amorphous HfSiO4, point defect Cl_{i}
functional: HSE06
remark: this method failed its lab check; a learned potential made the glass
standard deviation over sites of the transition level above valence band (+1/0): 0.26 eV
standard deviation over sites of the transition level above valence band (0/-1): 0.21 eV
standard deviation over sites of the transition level above valence band (+1/-1): 0.20 eV

amorphous Nb2O5, point defect Ag_{Nb}
functional: HSE06
remark: this method failed its lab check; a learned potential made the glass
standard deviation over sites of the transition level above valence band (0/-1): 0.42 eV
standard deviation over sites of the transition level above valence band (-1/-2): 0.26 eV
standard deviation over sites of the transition level above valence band (-2/-3): 0.13 eV
standard deviation over sites of the transition level above valence band (-3/-4): 0.24 eV
standard deviation over sites of the transition level above valence band (0/-2): 0.17 eV
standard deviation over sites of the transition level above valence band (-1/-3): 0.19 eV

amorphous In2O3, point defect Ga_{In}
functional: HSE06
remark: this method failed its lab check; a learned potential made the glass; the carrier often lies away from the defect
standard deviation over sites of the transition level above valence band (+1/0): 0.26 eV

amorphous TeO2, point defect O_{i}
functional: HSE06
remark: this method failed its lab check; a learned potential made the glass
standard deviation over sites of the transition level above valence band (0/-1): 0.15 eV
standard deviation over sites of the transition level above valence band (-1/-2): 0.23 eV
standard deviation over sites of the transition level above valence band (0/-2): 0.17 eV